Computed values

* Ag4Pr3Sn4(011) slab (No. 71), PrAg termination above Sn: r²SCAN surface energy γ 0.99 J/m²
* Ge2Y(110) slab (No. 63), Y termination above Ge: r²SCAN surface energy γ 1.27 J/m²
* YZrPt2 (Amm2), (001) surface: r²SCAN surface energy γ 1.36 J/m²
* C15 Rh2Yb(100) slab, a half-occupied layer of Rh termination above Yb: r²SCAN surface energy γ 1.90 J/m²
* bct triiron boride(101) slab: r²SCAN surface energy γ 2.61 J/m²
* Pb4Bi3 (I-43d), (310) surface: r²SCAN+rVV10 surface energy γ 0.47 J/m²
* HfS3Tl2(10-3) slab (No. 11): r²SCAN surface energy γ 0.13 J/m²
* ScAuIn (P63/mmc), (10-10) surface, 12.4 Å film: HSE06 (remark: doubtful: it includes the strain energy of another functional's geometry) surface energy γ 1.32 J/m²
* Al2NiY(010) slab (No. 63), nonmagnetic calculation: PBEsol surface energy γ 1.48 J/m²
* In2SbTe(110) slab (No. 123), t_film = 12.2 Å: r²SCAN+D4 (remark: doubtful: it includes the strain energy of another functional's geometry) surface energy γ 0.38 J/m²
* GdLuO3(001) slab (No. 62), 2 O termination above O: r²SCAN surface energy γ 1.39 J/m²
* pyrite-type N2Si(100) slab, N termination above Si: r²SCAN surface energy γ 2.50 J/m²